ScNi2Si2 (I4/mmm) | PBEsol | density: 5.350 g/cm³ | mean distance to the nearest neighbour: 2.382 Å | lattice constant a: 3.775 Å | lattice constant c: 9.517 Å | mean distance from the Sc site to its 16 nearest neighbours: 2.973 Å [experimental value: a = 3.806, c = 9.579 Å (tetragonal)]
Li2CoO3 (P2_1/m) | r2SCAN+U | density: 4.20 g/cm³
EuZnAlO4 (R3m) | r2SCAN | density: 5.97 g/cm³ | energy above competing phases: 139 meV/atom | cohesive energy: 5.34 eV/atom
Ba4Ir3Ge5 (R3) | PBE | density: 7.70 g/cm³ | cohesive energy: 4.60 eV/atom | states at Fermi level: 0.48 per eV per atom
La2InSe4Cl (Pmc2_1) | r2SCAN+rVV10 | density: 5.90 g/cm³ | energy above competing phases: 73 meV/atom | cohesive energy: 4.76 eV/atom
C54 titanium disilicide (Fddd) | PBEsol | density: 4.17 g/cm³ | states at Fermi level: 0.37 per eV per atom [experimental value: density = 3.9 g/cm³ (orthorhombic)]
Sr4GeS5 (P2_1/m) | r2SCAN+rVV10 | density: 3.51 g/cm³ | energy above competing phases: 41 meV/atom | cohesive energy: 4.75 eV/atom
RbNa2 (Imma) | r2SCAN | density: 1.31 g/cm³ | energy above competing phases: 33 meV/atom | cohesive energy: 0.93 eV/atom | states at Fermi level: 0.53 per eV per atom
cesium hexachlorotantalate (R-3) | r2SCAN+rVV10 | density: 3.87 g/cm³ | energy above competing phases: 7 meV/atom | cohesive energy: 4.04 eV/atom
Ba2Ca(BO3)2 (R-3m) | r2SCAN | density: 4.72 g/cm³ | energy above competing phases: 5 meV/atom | cohesive energy: 6.33 eV/atom
Sc3BeC4 (Immm) | r2SCAN | density: 3.62 g/cm³ | energy above competing phases: 46 meV/atom | cohesive energy: 6.29 eV/atom | states at Fermi level: 0.29 per eV per atom
Cs2NiSbAs (Ama2) | r2SCAN | density: 4.91 g/cm³ | energy above competing phases: 31 meV/atom | cohesive energy: 2.79 eV/atom
monoclinic SrBiO3 | r2SCAN+D3 | density: 7.47 g/cm³ | energy above competing phases: -12 meV/atom
LuHf2TaO8 (P1) | r2SCAN | density: 9.82 g/cm³ | energy above competing phases: 29 meV/atom | cohesive energy: 7.61 eV/atom
TiVCP (P-3m1) | r2SCAN | density: 5.01 g/cm³ | energy above competing phases: -7 meV/atom | cohesive energy: 6.06 eV/atom | states at Fermi level: 0.26 per eV per atom
URh2Ge2 (P4/nmm), nonmagnetic calculation | r2SCAN | density: 11.35 g/cm³ | cohesive energy: 5.36 eV/atom | states at Fermi level: 0.799 per eV per atom
LaCeNp2O6 (Pm) | r2SCAN | density: 8.96 g/cm³ | energy above competing phases: 25 meV/atom | cohesive energy: 6.88 eV/atom
Na2AuSb (Cmcm) | r2SCAN | density: 5.89 g/cm³ | energy above competing phases: -51 meV/atom | cohesive energy: 2.58 eV/atom
ThB2 (P6/mmm) | r2SCAN | density: 10.32 g/cm³ | energy above competing phases: 60 meV/atom | cohesive energy: 6.59 eV/atom | states at Fermi level: 0.24 per eV per atom
RbAgMnF6 (F-43m) | r2SCAN+U | density: 4.08 g/cm³
Cs2PtSn2 (Cmmm) | r2SCAN+rVV10 | density: 5.98 g/cm³ | energy above competing phases: 105 meV/atom | cohesive energy: 3.29 eV/atom | states at Fermi level: 0.46 per eV per atom
ThPt2Si2 (P4/nmm) | r2SCAN | density: 12.56 g/cm³ | energy above competing phases: -110 meV/atom | cohesive energy: 6.52 eV/atom | states at Fermi level: 0.29 per eV per atom
D024 TiNi3, nonmagnetic calculation | r2SCAN | density: 8.17 g/cm³ | cohesive energy: 5.13 eV/atom | states at Fermi level: 0.17 per eV per atom
PdAuGa4 (R-3m) | r2SCAN | density: 8.89 g/cm³ | energy above competing phases: 3 meV/atom | cohesive energy: 3.49 eV/atom | states at Fermi level: 0.35 per eV per atom
WBe2C2 (P63/mmc) | r2SCAN+rVV10 | density: 9.29 g/cm³ | energy above competing phases: 14 meV/atom | cohesive energy: 6.57 eV/atom | states at Fermi level: 0.06 per eV per atom
Mn3Ga (Pm-3m) | r2SCAN | density: 6.83 g/cm³ | energy above competing phases: 28 meV/atom | cohesive energy: 3.26 eV/atom | states at Fermi level: 0.73 per eV per atom [experimental value: Mn3Ga (tetragonal, I4/mmm): density = 7184 kg/m³, or 7.184 g/cm³ (300 K, from X-ray cell)]
K2CoMn2S4 (C222) | r2SCAN+rVV10 | density: 3.12 g/cm³ | cohesive energy: 4.02 eV/atom
CaHgOBr2 (P2_1/m) | r2SCAN+rVV10 | density: 5.61 g/cm³ | energy above competing phases: 17 meV/atom | cohesive energy: 3.40 eV/atom
YCuAs2 (P4/nmm) | PBE | density: 6.63 g/cm³ | energy above competing phases: -43 meV/atom | cohesive energy: 4.24 eV/atom | states at Fermi level: 0.25 per eV per atom
Mn2CoAs (I4_1/amd) | r2SCAN | density: 7.15 g/cm³ | cohesive energy: 3.79 eV/atom | states at Fermi level: 0.28 per eV per atom
Cs2AgRhCl6 (Fm-3m) | r2SCAN+rVV10 | density: 4.45 g/cm³ | energy above competing phases: -14 meV/atom | cohesive energy: 3.36 eV/atom
hexagonal magnesium diboride | r2SCAN | density: 2.66 g/cm³ | energy above competing phases: -37 meV/atom | cohesive energy: 4.88 eV/atom | states at Fermi level: 0.22 per eV per atom [experimental value: density = 2.62 g/cm³ (AlB2 type, powder, directly measured), cohesive energy = 323.3 kcal/mol, or 4.673 eV per atom (derived from the formation enthalpy)]